DFT results

CsK2Sb (cesium potassium antimonide) in Fm-3m
functional: DFT (LDA)
unit cell volume: 577.1 Å³
number of atoms in the cell: 16

Y2VCoSi2C in Cm
functional: DFT (r2SCAN)
volume of the conventional unit cell: 225.0 Å³
number of atoms in the cell: 14
volume per atom: 16.07 Å³

Al5Cu3NiPt in P4mm
functional: DFT (r2SCAN)
unit-cell volume (Z = 1): 129.6 Å³

Ba2Y2Mn4O11 in Cmmm
functional: PBE+U
cell volume (38 atoms): 484.5 Å³

ZrHf2C2N in P4/nmm
functional: DFT (PBEsol)
unit-cell volume (12 atoms): 145.2 Å³

zincblende magnesium sulfide
functional: hybrid DFT (HSE06)
unit cell volume: 181.6 Å³
number of atoms in the cell: 8

InAuNi in Imma
functional: DFT (r2SCAN)
volume of the unit cell: 219.6 Å³
number of atoms in the cell: 12

InAuGd in P-62m
functional: DFT (r2SCAN)
unit cell volume (Z = 3): 209.5 Å³